Computed values

Fe3Pd6Au (P21/m)
functional: r2SCAN meta-GGA
net magnetic moment: 11.95 μB per formula unit